Computed values

Within MACE-MPA-0 (machine-learned potential), W₄Ti₃ in R3m, No. 160 is found to have a cell volume V (hexagonal axes, 21 atoms) of 339.0 Å³ and a volume per atom of 16.14 Å³. Within DFT (PBEsol), SrYF₅ in C2/c, No. 15 is found to have a cell volume V of 375.7 Å³, a number of formula units Z of 4 and a volume per atom of 13.42 Å³. Within PET-MAD-S 1.6 (machine-learned potential), Ti₂HfCN₂ in C2/m, No. 12 is found to have a cell volume V of 253.1 Å³, a number of formula units Z of 4 and a volume per atom of 10.55 Å³. Within DFT (PBEsol), Zr₃HfCN₃ in I4mm, No. 107 is found to have a cell volume V (16 atoms) of 190.9 Å³. Within PET-OMat-S (machine-learned potential), NaCP in Pmmn is found to have a cell volume V (Z = 2) of 146.3 Å³. Within optPBE-vdW, BaSeBr in Immm, No. 71 is found to have a cell volume V (Z = 4) of 447.6 Å³ and a volume per atom of 37.30 Å³. CdI2-type silicon disulfide in P3̄m1, No. 164 was studied in PET-OMat-S+D3(BJ) (machine-learned potential), where its cell volume V (3 atoms) equals 53.86 Å³ and its volume per atom equals 17.95 Å³. Within r2SCAN+rVV10, Pb₂Cu₂Br₇ in C2/m, No. 12 is found to have a cell volume V of 710.8 Å³ and a number of atoms in the cell of 22. Within r2SCAN meta-GGA, NaRaSF in P4/nmm, No. 129 is found to have a cell volume V (Z = 2) of 191.7 Å³. Within optB88-vdW, TiCuZnIn in Pmmm, No. 47 is found to have a cell volume V of 65.28 Å³ and a number of formula units Z of 1. Rb₂TeCl₃Br₃ in R3m, No. 160 was studied in MACE-MPA-0 (machine-learned potential), where its cell volume V (hexagonal axes, Z = 3) equals 977.2 Å³. TiFeRu₂ in Fm3̄m, No. 225 was studied in r2SCAN meta-GGA, where its cell volume V equals 220.5 Å³ and its number of formula units Z equals 4. Sr₂HfO₄ in Pbam, No. 55 was studied in PET-OMat-S+D3(BJ) (machine-learned potential), where its cell volume V (Z = 2) equals 207.4 Å³. vanadium arsenide in I4₁md, No. 109 was studied in optB86b-vdW, where its cell volume V equals 119.9 Å³ and its number of formula units Z equals 4. Y7BiSe5 in Cmcm was studied in r2SCAN+rVV10, where its cell volume V equals 1316 Å³, its number of atoms in the cell equals 52 and its volume per atom equals 25.30 Å³. Within DFT (PBEsol), CuNiSn₂ in P3̄m1, No. 164 is found to have a cell volume V of 70.48 Å³ and a number of atoms in the cell of 4. C22F14 in P21/c was studied in r2SCAN+rVV10, where its cell volume V (Z = 2) equals 750.4 Å³. Within r2SCAN+D4, Bi₃AlO₆ in R3̄, No. 148 is found to have a cell volume V (hexagonal axes) of 413.7 Å³ and a number of formula units Z of 3. Hf₂ZrC in C2/m, No. 12 was studied in r2SCAN meta-GGA, where its cell volume V (Z = 2) equals 148.3 Å³. Within AM05, ordered Sr₀.₂₅Ca₀.₇₅O in Pm3̄m, No. 221 is found to have a cell volume V of 117.0 Å³, a number of atoms in the cell of 8 and a volume per atom of 14.62 Å³. germanium in P6₃/mmc, No. 194 was studied in DFT (PBEsol), where its cell volume V equals 73.90 Å³ and its number of atoms in the cell equals 4. Within DFT (PBEsol), Sc₂GeSiO₇ in Cm, No. 8 is found to have a cell volume V of 261.9 Å³ and a number of formula units Z of 2. BaCuIn₆ in P4/mmm, No. 123 was studied in r2SCAN meta-GGA, where its cell volume V equals 211.7 Å³ and its number of formula units Z equals 1. Within HSE06 hybrid DFT, 3R-AgScO₂ is found to have a cell volume V (hexagonal axes) of 166.2 Å³ and a number of formula units Z of 3.